Calculated properties

compound  symmetry  theory  result
Ba2Ag4InGa3  P-4m2  DFT-r2SCAN  resistivity times mean free path along worst axis 33.1 ×10⁻¹⁶ Ω m²
Gd2NbO5  P2/c  DFT-r2SCAN  energy of formation -3.26 eV/atom
Rb5Au2I  I4/mcm  DFT-r2SCAN  nearest neighbours (Au–Au) 2.88 Å; nearest neighbours (Rb–Au) 3.54 Å; nearest neighbours (Rb–I) 3.94 Å
CaLa4Si3O13  P6_3  DFT-HSE06  calculated least direct gap 6.49 eV; calculated band gap with spin-orbit coupling 6.49 eV